Simulation summary

| Formula | Space group | System | Method | Remark | Net magnetic moment [μB per atom] |
|---|---|---|---|---|---|
| PdNiO3 | R-3 | - | r2SCAN+U | - | 0.00 |
| InCu4Mn | F-43m | - | GAM | - | 0.71 |
| InCuTeS | I212121 | - | HSE06+D3 | - | 0.00 |
| CrTlTe2 | P-3m1 | - | r2SCAN meta-GGA | the magnetic order is undecided | 0.00 |
| MnCoN2 | R3m | - | r2SCAN meta-GGA | - | 0.00 |
| IrAcF7 | P21 | - | r2SCAN meta-GGA | - | 0.11 |
| Ba18NiHf8O36 | I4/mmm | - | r2SCAN meta-GGA | - | 0.00 |
| Yb3Pt4 | R-3 | - | r2SCAN meta-GGA | - | 0.00 |
| Sn12Co4La | Im-3 | - | r2SCAN meta-GGA | - | 0.00 |
| tetragonal MnCuAs | P4/nmm | - | r2SCAN meta-GGA | - | 0.00 |
| Np2NaCl8 | C2/m | - | r2SCAN+U | - | 0.64 |
| Ga2BaI6 | P42/m | - | r2SCAN+rVV10 | - | 0.00 |
| VSnS3 | Pnma | - | r2SCAN+rVV10 | - | 0.24 |
| Zn17Y2 | R-3m | - | r2SCAN meta-GGA | - | 0.00 |
| Ga2Mn2LaC | P4/mmm | - | r2SCAN meta-GGA | - | 0.87 |
| GdFe6Sn6 | Cmcm | - | r2SCAN meta-GGA | - | 0.58 |
| NaBe2Ni7ScAl12O36 | P-6 | - | r2SCAN meta-GGA | the magnetic order is undecided | 0.07 |
| Y4Si2C | C2/m | - | r2SCAN meta-GGA | - | 0.30 |
| Al2NiS4 | C2/m | - | HSE12 | - | 0.00 |
| Al5Se8 | F-43m | - | DFT (PBEsol) | - | 0.00 |
| NiSr | P63/mmc | same cell size and shape as BaNi | HSE06 hybrid DFT | - | 0.24 |
| Sr2CrTaO6 | Fm-3m | spins alternating (001) planes | r2SCAN meta-GGA | - | 0.00 |
| MoW11O36 | Pmmm | - | r2SCAN+U | - | 0.00 |
| B4O3N2 | Cm | - | r2SCAN+rVV10 | - | 0.00 |
| TiZn2ON2 | Cmc21 | - | HSE06+D3 | - | 0.00 |
| PtNa2C2 | P-3m1 | - | r2SCAN+rVV10 | - | 0.00 |
| MgNi3 | I4/mmm | - | DFT (PBEsol) | - | 0.26 |
| PuIn2NaI6 | R3 | - | r2SCAN+rVV10 | - | 0.50 |
| In5Co2La | Immm | - | r2SCAN meta-GGA | - | 0.00 |
| Sn2(PO4)F | P21/c | - | r2SCAN+rVV10 | - | 0.00 |
| CoTlFr2F6 | Immm | - | r2SCAN+U | - | 0.00 |
| V2CuO6 | P-1 | biaxially strained by -1.6% in the (001) plane | rMS-RPBEl | - | 0.11 |